Computed values

amorphous Al₂O₃-SiO₂-B₂O₃ (molar ratio 48.8:40:11.2) / r2SCAN+rVV10 (remark: a learned potential made the glass) / specific heat capacity in the harmonic approximation at 500 K 1.03 J g⁻¹ K⁻¹ / specific heat capacity in the harmonic approximation at 600 K 1.09 J g⁻¹ K⁻¹
amorphous TiO₂-doped ZrO₂ (10 mol% TiO₂) / r2SCAN+rVV10 (remark: a learned potential made the glass) / specific heat capacity in the harmonic approximation at 500 K 0.562 J g⁻¹ K⁻¹ / specific heat capacity in the harmonic approximation at 600 K 0.581 J g⁻¹ K⁻¹
amorphous Te₅₆Se₂₇Si₁₇ / r2SCAN+rVV10 (remark: a learned potential made the glass) / specific heat capacity in the harmonic approximation at 100 K 0.183 J g⁻¹ K⁻¹ / specific heat capacity in the harmonic approximation at 150 K 0.210 J g⁻¹ K⁻¹ / specific heat capacity in the harmonic approximation at 200 K 0.225 J g⁻¹ K⁻¹ / specific heat capacity in the harmonic approximation at 250 K 0.234 J g⁻¹ K⁻¹ / specific heat capacity in the harmonic approximation at 300 K 0.240 J g⁻¹ K⁻¹ / specific heat capacity in the harmonic approximation at 400 K 0.246 J g⁻¹ K⁻¹
amorphous Si88Ca12 oxynitride with 51% N / r2SCAN+rVV10 (remark: a learned potential made the glass) / specific heat capacity in the harmonic approximation at 100 K 0.219 J g⁻¹ K⁻¹ / specific heat capacity in the harmonic approximation at 150 K 0.369 J g⁻¹ K⁻¹ / specific heat capacity in the harmonic approximation at 200 K 0.501 J g⁻¹ K⁻¹ / specific heat capacity in the harmonic approximation at 250 K 0.613 J g⁻¹ K⁻¹ / specific heat capacity in the harmonic approximation at 300 K 0.707 J g⁻¹ K⁻¹ / specific heat capacity in the harmonic approximation at 400 K 0.849 J g⁻¹ K⁻¹
amorphous In₂O₃-GeO₂-SnO₂-WO₃ (molar ratio 37.9:29:19.3:13.8) / r2SCAN+rVV10 (remark: a learned potential made the glass) / specific heat capacity in the harmonic approximation at 500 K 0.440 J g⁻¹ K⁻¹ / specific heat capacity in the harmonic approximation at 600 K 0.455 J g⁻¹ K⁻¹
amorphous Co₄₈Fe₃₀Nb₁₁P₁₁ / r2SCAN (remark: a learned potential made the glass) / specific heat capacity in the harmonic approximation at 100 K 0.230 J g⁻¹ K⁻¹ / specific heat capacity in the harmonic approximation at 150 K 0.311 J g⁻¹ K⁻¹ / specific heat capacity in the harmonic approximation at 200 K 0.352 J g⁻¹ K⁻¹ / specific heat capacity in the harmonic approximation at 250 K 0.375 J g⁻¹ K⁻¹ / specific heat capacity in the harmonic approximation at 300 K 0.389 J g⁻¹ K⁻¹ / specific heat capacity in the harmonic approximation at 400 K 0.404 J g⁻¹ K⁻¹
amorphous Fe₅₈Nb₁₆Si₁₆B₁₀ / r2SCAN (remark: a learned potential made the glass) / specific heat capacity in the harmonic approximation at 100 K 0.223 J g⁻¹ K⁻¹ / specific heat capacity in the harmonic approximation at 150 K 0.312 J g⁻¹ K⁻¹ / specific heat capacity in the harmonic approximation at 200 K 0.364 J g⁻¹ K⁻¹ / specific heat capacity in the harmonic approximation at 250 K 0.395 J g⁻¹ K⁻¹ / specific heat capacity in the harmonic approximation at 300 K 0.415 J g⁻¹ K⁻¹ / specific heat capacity in the harmonic approximation at 400 K 0.437 J g⁻¹ K⁻¹
amorphous Zn₀.₈Sn₀.₂O₁.₂ / r2SCAN+rVV10 (remark: a learned potential made the glass) / specific heat capacity in the harmonic approximation at 100 K 0.215 J g⁻¹ K⁻¹ / specific heat capacity in the harmonic approximation at 150 K 0.305 J g⁻¹ K⁻¹ / specific heat capacity in the harmonic approximation at 200 K 0.373 J g⁻¹ K⁻¹ / specific heat capacity in the harmonic approximation at 250 K 0.423 J g⁻¹ K⁻¹ / specific heat capacity in the harmonic approximation at 300 K 0.458 J g⁻¹ K⁻¹ / specific heat capacity in the harmonic approximation at 400 K 0.501 J g⁻¹ K⁻¹
amorphous PbO-Al₂O₃-Bi₂O₃-TeO₂ (molar ratio 30.4:9.9:7:52.6) / r2SCAN+rVV10 (remark: a learned potential made the glass) / specific heat capacity in the harmonic approximation at 500 K 0.352 J g⁻¹ K⁻¹ / specific heat capacity in the harmonic approximation at 600 K 0.362 J g⁻¹ K⁻¹
amorphous In₂O₃-SnO₂ (40 mol% SnO₂, balance In₂O₃) / r2SCAN+rVV10 (remark: a learned potential made the glass) / specific heat capacity in the harmonic approximation at 100 K 0.163 J g⁻¹ K⁻¹ / specific heat capacity in the harmonic approximation at 150 K 0.236 J g⁻¹ K⁻¹ / specific heat capacity in the harmonic approximation at 200 K 0.292 J g⁻¹ K⁻¹ / specific heat capacity in the harmonic approximation at 250 K 0.333 J g⁻¹ K⁻¹ / specific heat capacity in the harmonic approximation at 300 K 0.362 J g⁻¹ K⁻¹ / specific heat capacity in the harmonic approximation at 400 K 0.399 J g⁻¹ K⁻¹
amorphous Y₂O₃-doped ZrO₂ (3.6 mol% Y₂O₃) / r2SCAN+rVV10 (remark: a learned potential made the glass) / specific heat capacity in the harmonic approximation at 100 K 0.175 J g⁻¹ K⁻¹ / specific heat capacity in the harmonic approximation at 150 K 0.279 J g⁻¹ K⁻¹ / specific heat capacity in the harmonic approximation at 200 K 0.359 J g⁻¹ K⁻¹ / specific heat capacity in the harmonic approximation at 250 K 0.418 J g⁻¹ K⁻¹ / specific heat capacity in the harmonic approximation at 300 K 0.460 J g⁻¹ K⁻¹ / specific heat capacity in the harmonic approximation at 400 K 0.512 J g⁻¹ K⁻¹
amorphous W₅₇Si₃₁Nb₁₂ / r2SCAN (remark: a learned potential made the glass) / specific heat capacity in the harmonic approximation at 500 K 0.193 J g⁻¹ K⁻¹ / specific heat capacity in the harmonic approximation at 600 K 0.195 J g⁻¹ K⁻¹
amorphous Si₀.₅₁C₀.₂₈N₀.₁₅H₀.₀₆ (density 2.191 g/cm³) / r2SCAN+rVV10 (remark: a learned potential made the glass) / specific heat capacity in the harmonic approximation at 100 K 0.203 J g⁻¹ K⁻¹ / specific heat capacity in the harmonic approximation at 150 K 0.376 J g⁻¹ K⁻¹ / specific heat capacity in the harmonic approximation at 200 K 0.532 J g⁻¹ K⁻¹ / specific heat capacity in the harmonic approximation at 250 K 0.662 J g⁻¹ K⁻¹ / specific heat capacity in the harmonic approximation at 300 K 0.768 J g⁻¹ K⁻¹ / specific heat capacity in the harmonic approximation at 400 K 0.917 J g⁻¹ K⁻¹
amorphous ZnO-In₂O₃-SnO₂ (14.9 mol% In₂O₃ and 12.6 mol% SnO₂, balance ZnO) / r2SCAN+rVV10 (remark: a learned potential made the glass) / specific heat capacity in the harmonic approximation at 100 K 0.202 J g⁻¹ K⁻¹ / specific heat capacity in the harmonic approximation at 150 K 0.288 J g⁻¹ K⁻¹ / specific heat capacity in the harmonic approximation at 200 K 0.352 J g⁻¹ K⁻¹ / specific heat capacity in the harmonic approximation at 250 K 0.398 J g⁻¹ K⁻¹ / specific heat capacity in the harmonic approximation at 300 K 0.430 J g⁻¹ K⁻¹ / specific heat capacity in the harmonic approximation at 400 K 0.470 J g⁻¹ K⁻¹
amorphous Al35Si35K25Sr5 oxide / r2SCAN+rVV10 (remark: a learned potential made the glass; the cells have voids) / specific heat capacity in the harmonic approximation at 500 K 0.892 J g⁻¹ K⁻¹ / specific heat capacity in the harmonic approximation at 600 K 0.937 J g⁻¹ K⁻¹
amorphous (TeO₂)₀.₇(B₂O₃)₀.₃ / r2SCAN+rVV10 (remark: a learned potential made the glass) / specific heat capacity in the harmonic approximation at 100 K 0.199 J g⁻¹ K⁻¹ / specific heat capacity in the harmonic approximation at 150 K 0.281 J g⁻¹ K⁻¹ / specific heat capacity in the harmonic approximation at 200 K 0.348 J g⁻¹ K⁻¹ / specific heat capacity in the harmonic approximation at 250 K 0.402 J g⁻¹ K⁻¹ / specific heat capacity in the harmonic approximation at 300 K 0.446 J g⁻¹ K⁻¹ / specific heat capacity in the harmonic approximation at 400 K 0.511 J g⁻¹ K⁻¹
amorphous B₂O₃-Y₂O₃-ZrO₂-SiO₂ (molar ratio 20.8:18.1:33.3:27.8) / r2SCAN+rVV10 (remark: a learned potential made the glass) / specific heat capacity in the harmonic approximation at 500 K 0.684 J g⁻¹ K⁻¹ / specific heat capacity in the harmonic approximation at 600 K 0.719 J g⁻¹ K⁻¹
amorphous Co56Si16Zr15B13 / r2SCAN (remark: a learned potential made the glass) / specific heat capacity in the harmonic approximation at 100 K 0.215 J g⁻¹ K⁻¹ / specific heat capacity in the harmonic approximation at 150 K 0.303 J g⁻¹ K⁻¹ / specific heat capacity in the harmonic approximation at 200 K 0.356 J g⁻¹ K⁻¹ / specific heat capacity in the harmonic approximation at 250 K 0.389 J g⁻¹ K⁻¹ / specific heat capacity in the harmonic approximation at 300 K 0.411 J g⁻¹ K⁻¹ / specific heat capacity in the harmonic approximation at 400 K 0.436 J g⁻¹ K⁻¹
amorphous Al₂O₃-B₂O₃ (50 mol% B₂O₃, balance Al₂O₃) / r2SCAN+rVV10 (remark: a learned potential made the glass) / specific heat capacity in the harmonic approximation at 100 K 0.270 J g⁻¹ K⁻¹ / specific heat capacity in the harmonic approximation at 150 K 0.441 J g⁻¹ K⁻¹ / specific heat capacity in the harmonic approximation at 200 K 0.593 J g⁻¹ K⁻¹ / specific heat capacity in the harmonic approximation at 250 K 0.724 J g⁻¹ K⁻¹ / specific heat capacity in the harmonic approximation at 300 K 0.833 J g⁻¹ K⁻¹ / specific heat capacity in the harmonic approximation at 400 K 0.998 J g⁻¹ K⁻¹
amorphous Al60Mg34Zr6 oxide / r2SCAN+rVV10 (remark: a learned potential made the glass) / specific heat capacity in the harmonic approximation at 100 K 0.235 J g⁻¹ K⁻¹ / specific heat capacity in the harmonic approximation at 150 K 0.409 J g⁻¹ K⁻¹ / specific heat capacity in the harmonic approximation at 200 K 0.559 J g⁻¹ K⁻¹ / specific heat capacity in the harmonic approximation at 250 K 0.679 J g⁻¹ K⁻¹ / specific heat capacity in the harmonic approximation at 300 K 0.772 J g⁻¹ K⁻¹ / specific heat capacity in the harmonic approximation at 400 K 0.897 J g⁻¹ K⁻¹
amorphous Si₀.₈₃Zr₀.₁₇O₁.₅₆N₀.₃ / r2SCAN+rVV10 (remark: a learned potential made the glass) / specific heat capacity in the harmonic approximation at 500 K 0.834 J g⁻¹ K⁻¹ / specific heat capacity in the harmonic approximation at 600 K 0.887 J g⁻¹ K⁻¹
amorphous Ti₃₂Zr₂₆W₂₄B₁₈ / r2SCAN (remark: a learned potential made the glass) / specific heat capacity in the harmonic approximation at 100 K 0.159 J g⁻¹ K⁻¹ / specific heat capacity in the harmonic approximation at 150 K 0.205 J g⁻¹ K⁻¹ / specific heat capacity in the harmonic approximation at 200 K 0.232 J g⁻¹ K⁻¹ / specific heat capacity in the harmonic approximation at 250 K 0.249 J g⁻¹ K⁻¹ / specific heat capacity in the harmonic approximation at 300 K 0.260 J g⁻¹ K⁻¹ / specific heat capacity in the harmonic approximation at 400 K 0.273 J g⁻¹ K⁻¹
amorphous HfO₂-La₂O₃-SiO₂-TiO₂ (molar ratio 41.4:14.9:29.9:13.8) / r2SCAN+rVV10 (remark: a learned potential made the glass) / specific heat capacity in the harmonic approximation at 500 K 0.434 J g⁻¹ K⁻¹ / specific heat capacity in the harmonic approximation at 600 K 0.451 J g⁻¹ K⁻¹
amorphous Sb₅₂Te₃₆Sn₁₂ / r2SCAN+rVV10 (remark: a learned potential made the glass) / specific heat capacity in the harmonic approximation at 100 K 0.172 J g⁻¹ K⁻¹ / specific heat capacity in the harmonic approximation at 150 K 0.187 J g⁻¹ K⁻¹ / specific heat capacity in the harmonic approximation at 200 K 0.193 J g⁻¹ K⁻¹ / specific heat capacity in the harmonic approximation at 250 K 0.196 J g⁻¹ K⁻¹ / specific heat capacity in the harmonic approximation at 300 K 0.198 J g⁻¹ K⁻¹ / specific heat capacity in the harmonic approximation at 400 K 0.200 J g⁻¹ K⁻¹
amorphous Hf62Nb38 oxide / r2SCAN+rVV10 (remark: a learned potential made the glass) / specific heat capacity in the harmonic approximation at 500 K 0.390 J g⁻¹ K⁻¹ / specific heat capacity in the harmonic approximation at 600 K 0.404 J g⁻¹ K⁻¹
amorphous B₂O₃-Na₂O-SiO₂-ZnO (molar ratio 46.8:14.5:29:9.7) / r2SCAN+rVV10 (remark: a learned potential made the glass) / specific heat capacity in the harmonic approximation at 500 K 1.08 J g⁻¹ K⁻¹ / specific heat capacity in the harmonic approximation at 600 K 1.16 J g⁻¹ K⁻¹
amorphous Se₄₇Ge₂₁S₂₀Te₁₂ / r2SCAN+rVV10 (remark: a learned potential made the glass) / specific heat capacity in the harmonic approximation at 100 K 0.219 J g⁻¹ K⁻¹ / specific heat capacity in the harmonic approximation at 150 K 0.265 J g⁻¹ K⁻¹ / specific heat capacity in the harmonic approximation at 200 K 0.290 J g⁻¹ K⁻¹ / specific heat capacity in the harmonic approximation at 250 K 0.305 J g⁻¹ K⁻¹ / specific heat capacity in the harmonic approximation at 300 K 0.314 J g⁻¹ K⁻¹ / specific heat capacity in the harmonic approximation at 400 K 0.323 J g⁻¹ K⁻¹
amorphous Hf89Al11 oxynitride with 7% N / r2SCAN+rVV10 (remark: a learned potential made the glass) / specific heat capacity in the harmonic approximation at 100 K 0.116 J g⁻¹ K⁻¹ / specific heat capacity in the harmonic approximation at 150 K 0.173 J g⁻¹ K⁻¹ / specific heat capacity in the harmonic approximation at 200 K 0.219 J g⁻¹ K⁻¹ / specific heat capacity in the harmonic approximation at 250 K 0.254 J g⁻¹ K⁻¹ / specific heat capacity in the harmonic approximation at 300 K 0.280 J g⁻¹ K⁻¹ / specific heat capacity in the harmonic approximation at 400 K 0.314 J g⁻¹ K⁻¹
amorphous B₀.₁₁C₀.₄₉H₀.₄ (density 1.410 g/cm³) / r2SCAN+rVV10 (remark: a learned potential made the glass) / specific heat capacity in the harmonic approximation at 500 K 1.82 J g⁻¹ K⁻¹ / specific heat capacity in the harmonic approximation at 600 K 2.05 J g⁻¹ K⁻¹
amorphous Hf₀.₅₄Sc₀.₄₆O₀.₇₁N₀.₇₁ / r2SCAN+rVV10 (remark: a learned potential made the glass) / specific heat capacity in the harmonic approximation at 500 K 0.390 J g⁻¹ K⁻¹ / specific heat capacity in the harmonic approximation at 600 K 0.403 J g⁻¹ K⁻¹
amorphous La44Hf28Sr28 oxide / r2SCAN+rVV10 (remark: a learned potential made the glass) / specific heat capacity in the harmonic approximation at 500 K 0.363 J g⁻¹ K⁻¹ / specific heat capacity in the harmonic approximation at 600 K 0.371 J g⁻¹ K⁻¹
amorphous Fe₆₅P₁₈Zr₁₂Co₅ / r2SCAN (remark: a learned potential made the glass) / specific heat capacity in the harmonic approximation at 100 K 0.236 J g⁻¹ K⁻¹ / specific heat capacity in the harmonic approximation at 150 K 0.320 J g⁻¹ K⁻¹ / specific heat capacity in the harmonic approximation at 200 K 0.365 J g⁻¹ K⁻¹ / specific heat capacity in the harmonic approximation at 250 K 0.390 J g⁻¹ K⁻¹ / specific heat capacity in the harmonic approximation at 300 K 0.405 J g⁻¹ K⁻¹ / specific heat capacity in the harmonic approximation at 400 K 0.422 J g⁻¹ K⁻¹